Pb<sub>2</sub>ZrHfO<sub>6</sub> [P4mm, tetragonal] by MACE-MPA-0 (machine-learned potential) → volume of the unit cell 148.8 Å³, number of atoms in the cell 10, volume per atom 14.88 Å³
SrMnIn<sub>3</sub> [Pm-3m, cubic] by r²SCAN → volume of the unit cell (5 atoms) 136.7 Å³
BN [F-43m, cubic] by r²SCAN → volume of the unit cell (8 atoms) 47.04 Å³, volume per atom 5.880 Å³
YbP<sub>5</sub>O<sub>14</sub> [C2/c, monoclinic] by r²SCAN → volume of the unit cell (160 atoms) 2029 Å³
HgZn<sub>5</sub>S<sub>3</sub>Te<sub>3</sub> [P3m1, trigonal] by vdW-DF3-opt1 → volume of the unit cell 295.6 Å³, number of atoms in the cell 12
CsSnF<sub>3</sub> [Cmcm, orthorhombic] by r²SCAN+rVV10 → volume of the unit cell 455.4 Å³, number of atoms in the cell 20
orthorhombic perovskite BaCeO<sub>3</sub> [Pnma, orthorhombic] by r²SCAN → volume of the unit cell (20 atoms) 343.0 Å³
HfTi<sub>4</sub>VN<sub>6</sub> [P3m1, trigonal] by PET-OMat-S (machine-learned potential) → volume of the unit cell 118.0 Å³, number of formula units Z 1
Al5As4Sb [C2/m] by PBEsol → volume of the unit cell 382.5 Å³, number of atoms in the cell 20
Pt2ZrIn [Fm-3m] by r²SCAN → volume of the unit cell (Z = 4) 289.3 Å³
Mg<sub>2</sub>InSn<sub>2</sub> [Cmmm, orthorhombic] by r²SCAN → volume of the unit cell (10 atoms) 256.6 Å³
CrCl3 [C2/m] by LDA → volume of the unit cell (16 atoms) 324.2 Å³
Cs<sub>2</sub>Na<sub>3</sub>Br<sub>5</sub> [C2/m, monoclinic] by PET-OMat-S+D3(BJ) (machine-learned potential) → volume of the unit cell 688.5 Å³, number of formula units Z 2, volume per atom 34.43 Å³
Co<sub>4</sub>Al<sub>3</sub>Ge [Pmmm, orthorhombic] by r²SCAN → volume of the unit cell (Z = 1) 92.00 Å³
SrPbF<sub>6</sub> [R-3, rhombohedral] by r²SCAN+D3(BJ) → volume of the unit cell (hexagonal axes) 318.8 Å³, number of formula units Z 3
TiCo<sub>4</sub>Ag<sub>3</sub> [I4/mmm, tetragonal] by PBEsol (remark: doubtful) → volume of the unit cell 212.8 Å³, number of atoms in the cell 16, volume per atom 13.30 Å³